With r²SCAN, we obtain for Y$_{3}$Mg$_{3}$RhPdCu in P$\bar{6}$ a V$_{zz}$ at the Cu nucleus of 1.00 ×10²¹ V/m², a quadrupole asymmetry parameter for copper of 0.00, a Cu NQCC (absolute value) of 5.32 MHz and a highest NQR transition frequency for Cu of 2.66 MHz.
Calculations on ZrPd$_{8}$Sn$_{2}$ in C2/m with r²SCAN yield a V$_{zz}$ at the Zr nucleus of -2.11 ×10²¹ V/m², a quadrupole asymmetry parameter for zirconium of 0.55, a Zr NQCC (absolute value) of 8.98 MHz, a highest NQR transition frequency for Zr of 2.56 MHz, a V$_{zz}$ at the Sn nucleus of 9.88 ×10²¹ V/m² and a quadrupole asymmetry parameter for tin of 0.82.
Calculations on Y2ScGe2 in P4/mbm with r²SCAN yield a V$_{zz}$ at the Ge nucleus of 10.3 ×10²¹ V/m², a quadrupole asymmetry parameter for germanium of 0.01, a Ge NQCC (absolute value) of 49.0 MHz and a highest NQR transition frequency for Ge of 8.16 MHz.
Calculations on Sc2Cu2In in P42/mnm with r²SCAN yield a V$_{zz}$ at the Cu nucleus of -2.71 ×10²¹ V/m², a quadrupole asymmetry parameter for copper of 0.03, a Cu NQCC (absolute value) of 14.4 MHz, a highest NQR transition frequency for Cu of 7.20 MHz, a V$_{zz}$ at the In nucleus of 11.0 ×10²¹ V/m² and a quadrupole asymmetry parameter for indium of 0.00.
Calculations on NiRh$_{2}$Pt in I$\bar{4}$m2 with r²SCAN yield a V$_{zz}$ at the Ni nucleus of -1.61 ×10²¹ V/m², a quadrupole asymmetry parameter for nickel of 0.00, a Ni NQCC (absolute value) of 6.31 MHz and a highest NQR transition frequency for Ni of 3.15 MHz.
With r²SCAN, we obtain for SrFeZr$_{2}$N$_{4}$ in Cmcm a V$_{zz}$ at the Zr nucleus of -2.28 ×10²¹ V/m², a quadrupole asymmetry parameter for zirconium of 0.96, a Zr NQCC (absolute value) of 9.70 MHz and a highest NQR transition frequency for Zr of 2.58 MHz.
With r²SCAN, we obtain for Sc4Cr2Si3C3 in C2/c a V$_{zz}$ at the Cr nucleus of -1.51 ×10²¹ V/m², a quadrupole asymmetry parameter for chromium of 0.93, a Cr NQCC (absolute value) of 5.48 MHz and a highest NQR transition frequency for Cr of 3.11 MHz.
With r2SCAN+rVV10, we obtain for Ca$_{3}$NiSb$_{3}$ in C2/m a V$_{zz}$ at the Ni nucleus of 1.45 ×10²¹ V/m², a quadrupole asymmetry parameter for nickel of 0.11, a Ni NQCC (absolute value) of 5.67 MHz and a highest NQR transition frequency for Ni of 2.84 MHz.
With r²SCAN, we obtain for La$_{3}$Pd$_{3}$Au$_{2}$ in P$\bar{6}$2m a V$_{zz}$ at the La nucleus of -4.36 ×10²¹ V/m², a quadrupole asymmetry parameter for lanthanum of 0.24, a La NQCC (absolute value) of 21.7 MHz, a highest NQR transition frequency for La of 4.62 MHz, a V$_{zz}$ at the Pd nucleus of -20.7 ×10²¹ V/m² and a quadrupole asymmetry parameter for palladium of 0.55.
Calculations on SiO2 in C2/c with r²SCAN yield a V$_{zz}$ at the Si nucleus of 0.57 ×10²¹ V/m² and a quadrupole asymmetry parameter for silicon of 0.48.
With r²SCAN, we obtain for BaCu2SiSeS3 in P1 a V$_{zz}$ at the Se nucleus of 22.0 ×10²¹ V/m² and a quadrupole asymmetry parameter for selenium of 0.63.
Calculations on Y$_{2}$HfO$_{5}$ in Pnma with r²SCAN yield a V$_{zz}$ at the Hf nucleus of 15.8 ×10²¹ V/m², a quadrupole asymmetry parameter for hafnium of 0.38, a Hf NQCC (absolute value) of 1289 MHz and a highest NQR transition frequency for Hf of 272 MHz.